DFT results

Calculations on MgPt4Ga2Al [R-3m] with r2SCAN yield a volume of 15.1 Å³ per atom.